Computed values

* Ag3W2O8 (space group C2/m, no. 12): DFT-HSE06 (remark: the magnetic order is undecided) M_tot 1.00 μB per formula unit
* GdAgOSe (space group P4/nmm, no. 129): DSH (remark: another spin order may be lower) M_tot 7.00 μB per formula unit
* Na4Ti4SnO12 (space group P3, no. 143): DFT-r2SCAN M_tot 0.00 μB per formula unit
* NdCu3Al2 (space group Cmmm, no. 65): DFT-r2SCAN (remark: 4f moments left out) M_tot 0.00 μB per formula unit
* MnFePdNi (space group P4mm): DFT (LDA) (remark: another spin order may be lower) M_tot 7.29 μB per formula unit
* RuAgF6 (space group R-3): SCAN (remark: doubtful: the run may have ended in a false, metastable or unconverged electronic or spin state) M_tot 0.47 μB per formula unit
* BiOF (space group Pnma, no. 62): r2SCAN+rVV10 M_tot 0.00 μB per formula unit
* Li2BaPbF6 (space group Fm-3m, no. 225): DFT-HSE06 M_tot 0.00 μB per formula unit